## Cu$_{8}$ZnGe$_{2}$ [Immm, #71]
r2SCAN results
nearest neighbours (Cu–Ge): 2.45 Å
nearest neighbours (Cu–Zn): 2.49 Å
nearest neighbours (Cu–Cu): 2.54 Å

## Zr$_{4}$SiC$_{3}$ [P6$_{3}$/mmc, #194]
r2SCAN results
nearest neighbours (Zr–C): 2.27 Å
nearest neighbours (Zr–Si): 2.85 Å

## LaMg$_{3}$Zn [P2$_{1}$/m, #11]
r2SCAN results
nearest neighbours (Mg–Zn): 2.74 Å
nearest neighbours (La–Zn): 3.17 Å

## Ag$_{4}$SF$_{2}$ [P2$_{1}$/m, #11]
r2SCAN results
nearest neighbours (Ag–F): 2.11 Å
nearest neighbours (Ag–S): 2.40 Å

## Ca$_{3}$GeO$_{4}$Cl$_{2}$ [Pnma, #62]
r2SCAN results
nearest neighbours (Ge–O): 1.75 Å
nearest neighbours (Ca–O): 2.27 Å
nearest neighbours (Ca–Cl): 2.79 Å

## RbAgPuCl6 [P-31c]
r2SCAN+U results
nearest neighbours (Pu–Cl): 2.62 Å
nearest neighbours (Ag–Cl): 2.75 Å
nearest neighbours (Rb–Cl): 3.30 Å